{"formula": "L21 Pd2TiIn", "xc": "SCAN", "unit cell volume (Z = 4) [Å³]": 258.9, "volume per atom [Å³]": 16.18}